Computed values

r2SCAN+rVV10 predicts that ScTe₃Zr (C2/m, no. 12) has a permittivity at 633 nm (ε1) of 9.2 and a permittivity at 633 nm (ε2) of 12. r2SCAN gives GeMgNSr₂ (P4/mmm, no. 123) a permittivity at 633 nm (ε1) of 7.4 and a permittivity at 633 nm (ε2) of 6.6. r2SCAN predicts that Ti3IrAl2N (Fd-3m) has a permittivity at 633 nm (ε1) of -2.9 and a permittivity at 633 nm (ε2) of 17. r2SCAN gives CaAg2InS4 (I-42m) a permittivity at 633 nm (ε1) of 5.1 and a permittivity at 633 nm (ε2) of 1.4. r2SCAN gives Ir₄Nb₃Ta (Pmma, no. 51) a permittivity at 633 nm (ε1) of 4.5 and a permittivity at 633 nm (ε2) of 23. r2SCAN predicts that Ni5Zn2B2 (Cmce) has a permittivity at 633 nm (ε1) of -3.6 and a permittivity at 633 nm (ε2) of 19. r2SCAN predicts that Fe₂PSiZr (I4mm, no. 107) has a permittivity at 633 nm (ε1) of 2.5 and a permittivity at 633 nm (ε2) of 14. r2SCAN predicts that BPt₃Zn (R3̄m, no. 166) has a permittivity at 633 nm (ε1) of 1.7 and a permittivity at 633 nm (ε2) of 24. r2SCAN gives CoGa₅Sr (P4/mmm, no. 123) a permittivity at 633 nm (ε1) of -5.0 and a permittivity at 633 nm (ε2) of 36. r2SCAN predicts that AuPt₄Si₃Sr₂ (P4̄m2, no. 115) has a permittivity at 633 nm (ε1) of -6.7 and a permittivity at 633 nm (ε2) of 13. r2SCAN+rVV10 predicts that Bi₂Sc₃Se (C2/m, no. 12) has a permittivity at 633 nm (ε1) of 7.7 and a permittivity at 633 nm (ε2) of 12. r2SCAN gives Ti2AuAl3 (P63/mmc) a permittivity at 633 nm (ε1) of 1.0 and a permittivity at 633 nm (ε2) of 21.